DFT results

BaRu₂BP (I4mm) | PET-OMAD-S (machine-learned potential) | volume of the unit cell (10 atoms) 182.9 Å³
CeZrPd₂Sb₂ (C2/m) | PBEsol | volume of the unit cell 253.2 Å³ | number of atoms in the cell 12
PdCuSn₈ (C222) | PBE | volume of the unit cell 496.2 Å³ | number of formula units Z 2 | volume per atom 24.81 Å³
SnSiO4 (F-43m) | rigid-ion Morse (force field) | volume of the unit cell (24 atoms) 540.7 Å³
Ga₂B₃As₃Sb₂ (Imm2) | PET-MAD-S 1.6 (machine-learned potential) | volume of the unit cell (20 atoms) 376.8 Å³
Zr₂SnPtTe₈ (P3m1) | rVV10 | volume of the unit cell 370.2 Å³ | number of atoms in the cell 12
Bi₃O₃SF (P4/nmm) | r²SCAN+rVV10 | volume of the unit cell (16 atoms) 260.5 Å³
NiSn₄ (Ccce) | r²SCAN (remark: doubtful: this method may have relaxed the cell to another structure than the given one) | volume of the unit cell 465.1 Å³ | number of formula units Z 4 | volume per atom 23.26 Å³
β-BaZn2As2 (I4/mmm) | r²SCAN | volume of the unit cell (10 atoms) 230.4 Å³
half-Heusler NbRhSn | vdW-DF-cx | volume of the unit cell (12 atoms) 234.2 Å³
FeNi₈ (I4/mmm) | r²SCAN | volume of the unit cell 191.2 Å³ | number of formula units Z 2
KSmCu₂As₂ (P6₃/mmc) | r²SCAN | volume of the unit cell 267.4 Å³ | number of atoms in the cell 12